With vdW-DF2, we obtain for Ta2MoN3 in P-6 a conventional cell volume (Z = 1) of 73.00 Å³.

With r2SCAN, we obtain for orthorhombic PbCd3Se2S2 in Pmm2 a conventional cell volume of 236.1 Å³, a number of atoms in the cell of 8 and a volume per atom of 29.51 Å³.

With PBEsol, we obtain for ScAlTaNbO8 in P2 a conventional cell volume (Z = 1) of 128.9 Å³.

With r2SCAN, we obtain for Sr2Rh in I4/m a conventional cell volume of 380.6 Å³ and a number of formula units Z of 4.